First-principles data

Task: estimate the HSE06 with spin–orbit coupling result for mobile electrons in Ga1 H2 K1 (space group Cmcm).
Answer: maximum PF/τ at 300 K with a Seebeck coefficient of at least 100 μV/K in magnitude 4.7 ×10¹⁰ W/(m K² s), maximum PF/τ at 600 K with a Seebeck coefficient of at least 100 μV/K in magnitude 15 ×10¹⁰ W/(m K² s) and maximum PF/τ at 900 K with a Seebeck coefficient of at least 100 μV/K in magnitude 33 ×10¹⁰ W/(m K² s)

Q: What does HSE06 with spin–orbit coupling give for holes in forsterite (Mg2SiO4) (space group Pnma)?
A: The (S²σ/τ)_max at T = 300 K is 6.9 ×10¹⁰ W/(m K² s), the (S²σ/τ)_max at T = 600 K is 14 ×10¹⁰ W/(m K² s) and the (S²σ/τ)_max at T = 900 K is 17 ×10¹⁰ W/(m K² s).

Task: estimate the HSE06 with spin–orbit coupling result for mobile electrons in O8 Sr6 Zr1 (space group Fm$\bar{3}$m).
Answer: maximum PF/τ at 300 K with a Seebeck coefficient of at least 100 μV/K in magnitude 11 ×10¹⁰ W/(m K² s)

Task: estimate the r2SCAN with spin–orbit coupling result for hole transport in As1 Ir1 P1 (space group P2$_1$/c) (remark: The undoped crystal's own electrons and holes change the coefficient by 10 μV/K or more up to 10¹⁸ per cm³ at 900 K, and the second set's often at heavier doping and lower temperature too. Those values hang on the gap, and on giving electrons and holes the same relaxation time. r2SCAN usually makes a gap too narrow. HSE06 gives these bands a gap of 1.30 eV).
Answer: maximum PF/τ at 300 K with a Seebeck coefficient of at least 100 μV/K in magnitude 8.3 ×10¹⁰ W/(m K² s)

Task: estimate the r2SCAN with spin–orbit coupling result for holes in Sr2Si5N8 (space group Pmn21).
Answer: (S²σ/τ)_max at T = 300 K 10 ×10¹⁰ W/(m K² s), (S²σ/τ)_max at T = 600 K 22 ×10¹⁰ W/(m K² s) and (S²σ/τ)_max at T = 900 K 29 ×10¹⁰ W/(m K² s)

Task: estimate the HSE06 with spin–orbit coupling result for holes in BaCuP (space group P63/mmc).
Answer: (S²σ/τ)_max at T = 300 K 5.2 ×10¹⁰ W/(m K² s), (S²σ/τ)_max at T = 600 K 13 ×10¹⁰ W/(m K² s) and (S²σ/τ)_max at T = 900 K 24 ×10¹⁰ W/(m K² s)

Q: What does r2SCAN with spin–orbit coupling give for hole transport in Ba2 F6 Mg1 (space group I4/mmm) (remark: The holes are so heavy that they may hop rather than move in bands, which the calculation assumes)?
A: The (S²σ/τ)_max at T = 300 K is 25 ×10¹⁰ W/(m K² s), the (S²σ/τ)_max at T = 600 K is 34 ×10¹⁰ W/(m K² s) and the (S²σ/τ)_max at T = 900 K is 35 ×10¹⁰ W/(m K² s).

Task: estimate the HSE06 with spin–orbit coupling result for hole transport in O7 Se1 Te2 (space group Pmn2$_1$).
Answer: (S²σ/τ)_max at T = 300 K 5.8 ×10¹⁰ W/(m K² s), (S²σ/τ)_max at T = 600 K 13 ×10¹⁰ W/(m K² s) and (S²σ/τ)_max at T = 900 K 17 ×10¹⁰ W/(m K² s)

Task: estimate the r2SCAN with spin–orbit coupling result for hole transport in bulk Janus 3R-MoSeS (remark: The undoped crystal's own electrons and holes change the coefficient by 10 μV/K or more up to 10¹⁸ per cm³ at 900 K, and the second set's often at heavier doping and lower temperature too. Those values hang on the gap, and on giving electrons and holes the same relaxation time. r2SCAN usually makes a gap too narrow. HSE06 gives these bands a gap of 1.34 eV).
Answer: (S²σ/τ)_max at T = 300 K 3.9 ×10¹⁰ W/(m K² s), (S²σ/τ)_max at T = 600 K 11 ×10¹⁰ W/(m K² s) and (S²σ/τ)_max at T = 900 K 21 ×10¹⁰ W/(m K² s)

Task: estimate the HSE06 with spin–orbit coupling result for electrons in Sr2AlSiP (space group P21/m).
Answer: (S²σ/τ)_max at T = 300 K 15 ×10¹⁰ W/(m K² s), (S²σ/τ)_max at T = 600 K 32 ×10¹⁰ W/(m K² s) and (S²σ/τ)_max at T = 900 K 45 ×10¹⁰ W/(m K² s)

Task: estimate the HSE06 with spin–orbit coupling result for mobile electrons in Cu1 Ge1 N1 O1 (space group Pmc2$_1$).
Answer: (S²σ/τ)_max at T = 300 K 6.0 ×10¹⁰ W/(m K² s), (S²σ/τ)_max at T = 600 K 20 ×10¹⁰ W/(m K² s) and (S²σ/τ)_max at T = 900 K 38 ×10¹⁰ W/(m K² s)

Q: What does r2SCAN with spin–orbit coupling give for electrons in SnS (space group Cmcm) (remark: The undoped crystal's own electrons and holes change the coefficient by 10 μV/K or more up to 10¹⁸ per cm³ at 900 K, and the second set's often at heavier doping and lower temperature too. Those values hang on the gap, and on giving electrons and holes the same relaxation time. r2SCAN usually makes a gap too narrow. HSE06 gives these bands a gap of 1.31 eV)?
A: The maximum PF/τ at 600 K with a Seebeck coefficient of at least 100 μV/K in magnitude is 18 ×10¹⁰ W/(m K² s) and the maximum PF/τ at 900 K with a Seebeck coefficient of at least 100 μV/K in magnitude is 38 ×10¹⁰ W/(m K² s).

Q: What does HSE06 with spin–orbit coupling give for hole transport in double perovskite Ca$_2$AlTaO$_6$?
A: The (S²σ/τ)_max at T = 300 K is 26 ×10¹⁰ W/(m K² s), the (S²σ/τ)_max at T = 600 K is 40 ×10¹⁰ W/(m K² s) and the (S²σ/τ)_max at T = 900 K is 44 ×10¹⁰ W/(m K² s).

Q: What does r2SCAN with spin–orbit coupling give for mobile electrons in As3 Rb2 (space group Fmmm) (remark: The undoped crystal's own electrons and holes change the coefficient by 10 μV/K or more up to 10¹⁸ per cm³ at 600 K and up to 10¹⁹ at 900 K, and the second set's often at heavier doping and lower temperature too. Those values, of which some even have their sign reversed, hang on the gap, and on giving electrons and holes the same relaxation time. r2SCAN usually makes a gap too narrow. HSE06 gives these bands a gap of 0.93 eV)?
A: The maximum PF/τ at 300 K with a Seebeck coefficient of at least 100 μV/K in magnitude is 8.9 ×10¹⁰ W/(m K² s).

Q: What does r2SCAN with spin–orbit coupling give for mobile electrons in Ba1 Bi1 O6 Sb1 Sr1 (space group R3)?
A: The (S²σ/τ)_max at T = 300 K is 10 ×10¹⁰ W/(m K² s), the (S²σ/τ)_max at T = 600 K is 31 ×10¹⁰ W/(m K² s) and the (S²σ/τ)_max at T = 900 K is 51 ×10¹⁰ W/(m K² s).

Q: What does r2SCAN with spin–orbit coupling give for hole transport in orthorhombic CdP$_2$?
A: The (S²σ/τ)_max at T = 300 K is 19 ×10¹⁰ W/(m K² s), the (S²σ/τ)_max at T = 600 K is 49 ×10¹⁰ W/(m K² s) and the (S²σ/τ)_max at T = 900 K is 67 ×10¹⁰ W/(m K² s).

Task: estimate the r2SCAN with spin–orbit coupling result for holes in claudetite II (As2O3) (space group P21/c).
Answer: (S²σ/τ)_max at T = 300 K 5.5 ×10¹⁰ W/(m K² s), (S²σ/τ)_max at T = 600 K 14 ×10¹⁰ W/(m K² s) and (S²σ/τ)_max at T = 900 K 21 ×10¹⁰ W/(m K² s)

Task: estimate the HSE06 with spin–orbit coupling result for hole transport in Os1 Si2 (space group C2/m).
Answer: (S²σ/τ)_max at T = 300 K 22 ×10¹⁰ W/(m K² s), (S²σ/τ)_max at T = 600 K 45 ×10¹⁰ W/(m K² s) and (S²σ/τ)_max at T = 900 K 65 ×10¹⁰ W/(m K² s)

Task: estimate the HSE06 with spin–orbit coupling result for mobile electrons in ordered Ba$_{0.5}$Sr$_{0.5}$O$_2$ (space group C2/m).
Answer: maximum PF/τ at 300 K with a Seebeck coefficient of at least 100 μV/K in magnitude 5.5 ×10¹⁰ W/(m K² s)

Q: What does HSE06 with spin–orbit coupling give for mobile electrons in Bi4 O7 (space group P$\bar{1}$)?
A: The (S²σ/τ)_max at T = 300 K is 5.4 ×10¹⁰ W/(m K² s), the (S²σ/τ)_max at T = 600 K is 11 ×10¹⁰ W/(m K² s) and the (S²σ/τ)_max at T = 900 K is 14 ×10¹⁰ W/(m K² s).

Q: What does HSE06 with spin–orbit coupling give for mobile electrons in palmierite-type Sr$_3$V$_2$O$_8$?
A: The (S²σ/τ)_max at T = 300 K is 15 ×10¹⁰ W/(m K² s), the (S²σ/τ)_max at T = 600 K is 22 ×10¹⁰ W/(m K² s) and the (S²σ/τ)_max at T = 900 K is 23 ×10¹⁰ W/(m K² s).

Q: What does HSE06 with spin–orbit coupling give for hole transport in Ba3 Se1 Te2 (space group Immm)?
A: The maximum PF/τ at 300 K with a Seebeck coefficient of at least 100 μV/K in magnitude is 6.7 ×10¹⁰ W/(m K² s).

Task: estimate the r2SCAN with spin–orbit coupling result for hole transport in Ag2 Ge1 Mg1 S4 (space group Pmn2$_1$).
Answer: (S²σ/τ)_max at T = 300 K 11 ×10¹⁰ W/(m K² s), (S²σ/τ)_max at T = 600 K 25 ×10¹⁰ W/(m K² s) and (S²σ/τ)_max at T = 900 K 33 ×10¹⁰ W/(m K² s)

Task: estimate the HSE06 with spin–orbit coupling result for hole transport in Cu2 S3 Si1 (space group Cmc2$_1$).
Answer: maximum PF/τ at 300 K with a Seebeck coefficient of at least 100 μV/K in magnitude 7.1 ×10¹⁰ W/(m K² s)